Simulation summary

At the r²SCAN+rVV10 level, C18H34N4NiO14 (P-1, no. 2) shows an E_f of -0.60 eV/atom.